DFT results

At the HSE06 level, substitutional Tl on Ge or Si sites at the Ge/Si(001) interface (1.69×10¹⁴/cm²) shows a segregation energy (from the interior of Si) of -0.52 eV, a segregation energy (from the interior of Ge) of 0.07 eV and a partition energy (inside Ge less inside Si) of -0.59 eV.

According to r2SCAN, Bi occupying the Si site at the junction of C49 TiSi$_{2}$(131) with Si(111) (0.65×10¹⁴/cm²) (remark: the reference site may not be converged; an idealized interface; this method failed its lab check) has a segregation energy (from the interior of Si) of -1.09 eV and a segregation energy (from the interior of C49-TiSi2) of -2.37 eV.

At the HSE06 level, Se substituting for Si at the interface between GaP and the Si(001) substrate (1.69×10¹⁴/cm²) shows a segregation energy (from the interior of Si) of -0.17 eV.

At the r2SCAN level, antimony replacing germanium at the interface between NiGe(010) and Ge(001) (1.55×10¹⁴/cm²) (remark: the reference site may not be converged; a lone dopant may differ; an idealized interface; this method failed its lab check) shows a segregation energy (from the interior of Ge) of -0.93 eV, a segregation energy (from the interior of NiGe) of -0.42 eV and a partition energy (inside NiGe less inside Ge) of -0.51 eV.

At the r2SCAN level, the Li interstitial at the interface between Ge and the Si(001) substrate (1.69×10¹⁴/cm²) shows a segregation energy (from the interior of Si) of 0.00 eV, a segregation energy (from the interior of Ge) of -0.10 eV and a partition energy (inside Ge less inside Si) of 0.11 eV.

According to r2SCAN, Ga in place of Ge or Si at the interface of Si0.75Ge0.25 on Si(001) (0.84×10¹⁴ per cm²) (remark: the alloy is an ordered stand-in) has a segregation energy (from the interior of Si) of -0.11 eV and a segregation energy (from the interior of Si0.75Ge0.25) of 0.05 eV.

According to r2SCAN, boron replacing germanium at the interface between NiGe(212) and Ge(001) (0.78×10¹⁴/cm²) (remark: the contact is strongly strained; an idealized interface; this method failed its lab check) has a segregation energy (from the interior of Ge) of -0.23 eV and a segregation energy (from the interior of NiGe) of -0.57 eV.

At the HSE06 level, Ge substituting for Si at the interface between GaP and the Si(001) substrate (1.69×10¹⁴/cm²) shows a segregation energy (from the interior of Si) of -0.03 eV and a shift of the band offsets (GaP less Si) of -0.01 eV.

According to r2SCAN, Ge substituting for Ga at the As-terminated ErAs(001)/GaAs(001) interface (1.56×10¹⁴/cm²) (remark: the reference site may not be converged; a lone dopant may differ; an idealized interface; this method failed its lab check on Si and Ge) has a segregation energy (from the interior of GaAs) of -1.00 eV.

At the r2SCAN level, Pt impurity at the Mo site of the MoSi$_{2}$(110)/Si(111) heterointerface (1.95×10¹⁴/cm²) (remark: another sort of site lies lower; a nearly equal site gives another shift; the contact is strongly strained; a lone dopant may differ; an idealized interface; this method failed its lab check) shows a segregation energy (from the interior of MoSi2) of -1.72 eV.

According to r2SCAN, interstitial hydrogen at an abrupt SiO$_{2}$/Si(111) interface (1.95×10¹⁴/cm²) (remark: another sort of site lies lower; an idealized interface; this method failed its lab check) has a segregation energy (from the interior of Si) of -0.40 eV and a potential step from the dopant (rise of SiO2's bands against Si's) of -0.02 eV.

At the r2SCAN level, sulfur replacing silicon at the interface between WSi$_{2}$(110) and Si(001) (1.12×10¹⁴/cm²) (remark: the reference site may not be converged; an idealized interface; this method failed its lab check) shows a segregation energy (from the interior of Si) of -2.28 eV, a segregation energy (from the interior of WSi2) of -2.62 eV and a partition energy (inside WSi2 less inside Si) of 0.34 eV.